Ba$_2$Au$_4$Ge$_3$Si [P$\bar{4}$m2]
functional: DFT-r2SCAN
first-neighbor distance r(Au–Ge): 2.61 Å
first-neighbor distance r(Au–Si): 2.61 Å
first-neighbor distance r(Ba–Ge): 3.50 Å

CsKMg$_2$As$_2$ [P4mm]
functional: r²SCAN+rVV10
first-neighbor distance r(Mg–As): 2.70 Å
first-neighbor distance r(K–As): 3.47 Å
first-neighbor distance r(Cs–As): 3.62 Å

Hf$_2$IrPd [C2/m]
functional: DFT-r2SCAN
first-neighbor distance r(Hf–Ir): 2.68 Å
first-neighbor distance r(Hf–Pd): 2.77 Å

C$_{17}$H$_{14}$O$_2$ [Cc]
functional: r²SCAN+rVV10
first-neighbor distance r(H–O): 1.03 Å
first-neighbor distance r(C–H): 1.08 Å
first-neighbor distance r(C–O): 1.27 Å
minimum C–C interatomic distance: 1.35 Å

h-MnInO$_3$ [P6$_3$cm]
functional: r²SCAN+U
first-neighbor distance r(Mn–O): 1.89 Å
first-neighbor distance r(In–O): 2.20 Å

CaPt5Ge2 [Immm]
functional: DFT-r2SCAN
first-neighbor distance r(Pt–Ge): 2.40 Å
first-neighbor distance r(Ca–Ge): 3.13 Å

Gd(SeO$_3$)Br [Pnma]
functional: DFT-r2SCAN
first-neighbor distance r(Se–O): 1.68 Å
first-neighbor distance r(Gd–O): 2.24 Å
first-neighbor distance r(Gd–Br): 2.92 Å

Li4Co3V(PO4)4 [Pm]
functional: r²SCAN+U
first-neighbor distance r(P–O): 1.52 Å
first-neighbor distance r(Co–O): 2.05 Å
first-neighbor distance r(Li–O): 2.07 Å
first-neighbor distance r(V–O): 2.12 Å

SrLa$_2$Mg$_3$ [P4/mmm]
functional: DFT-r2SCAN
first-neighbor distance r(La–Mg): 3.44 Å
first-neighbor distance r(Sr–Mg): 3.63 Å

Y$_4$AlS$_3$ [Cmmm]
functional: DFT-r2SCAN
first-neighbor distance r(Y–S): 2.78 Å
first-neighbor distance r(Y–Al): 2.85 Å

La2MgRu2 [C2/c]
functional: DFT-r2SCAN
first-neighbor distance r(La–Ru): 2.45 Å
first-neighbor distance r(Mg–Ru): 2.75 Å

Heusler Ni$_2$ZrIn [Fm$\bar{3}$m]
functional: DFT-r2SCAN
first-neighbor distance r(Ni–In): 2.71 Å
first-neighbor distance r(Ni–Zr): 2.71 Å

Ba$_2$Au$_7$As [P$\bar{4}$m2]
functional: DFT-r2SCAN
first-neighbor distance r(Au–As): 2.67 Å
minimum Au–Au interatomic distance: 2.67 Å
first-neighbor distance r(Ba–Au): 3.53 Å

Rh$_6$IrAl [P4/mmm]
functional: DFT-r2SCAN
first-neighbor distance r(Rh–Al): 2.68 Å
first-neighbor distance r(Rh–Ir): 2.68 Å
minimum Rh–Rh interatomic distance: 2.68 Å

defect chalcopyrite CdGa$_2$S$_4$ [I$\bar{4}$]
functional: DFT-r2SCAN
first-neighbor distance r(Ga–S): 2.28 Å
first-neighbor distance r(Cd–S): 2.54 Å

Sr8Sc [I4/mmm]
functional: DFT-r2SCAN
minimum Sr–Sr interatomic distance: 3.88 Å
first-neighbor distance r(Sr–Sc): 3.99 Å

HoTm$_2$YN$_4$ [P2/m]
functional: DFT-r2SCAN
first-neighbor distance r(Tm–N): 2.40 Å
first-neighbor distance r(Ho–N): 2.42 Å
first-neighbor distance r(Y–N): 2.43 Å

Sc$_4$PdGaAl$_2$ [R$\bar{3}$m]
functional: DFT-r2SCAN
first-neighbor distance r(Sc–Al): 2.87 Å
first-neighbor distance r(Sc–Pd): 2.90 Å
first-neighbor distance r(Sc–Ga): 2.91 Å

Al$_2$Se$_3$ [P2$_1$/c]
functional: r²SCAN+rVV10
first-neighbor distance r(Al–Se): 2.32 Å

TlYMnSe3 [Cmcm]
functional: r²SCAN+rVV10
first-neighbor distance r(Mn–Se): 2.48 Å
first-neighbor distance r(Y–Se): 2.87 Å
first-neighbor distance r(Tl–Se): 3.34 Å

La$_4$Rh$_2$Ag [Cc]
functional: DFT-r2SCAN
first-neighbor distance r(La–Rh): 2.73 Å
first-neighbor distance r(La–Ag): 3.00 Å

ordered Hg$_{0.8}$Cd$_{0.2}$Te [P3m1]
functional: r²SCAN+rVV10
first-neighbor distance r(Cd–Te): 2.82 Å
first-neighbor distance r(Hg–Te): 2.82 Å

CaCu3Ga5 [Cmcm]
functional: DFT-r2SCAN
first-neighbor distance r(Cu–Ga): 2.36 Å
first-neighbor distance r(Ca–Cu): 3.26 Å

Ca$_2$NiTiO$_6$ [R$\bar{3}$]
functional: r²SCAN+U
first-neighbor distance r(Ni–O): 1.86 Å
first-neighbor distance r(Ti–O): 1.94 Å
first-neighbor distance r(Ca–O): 2.34 Å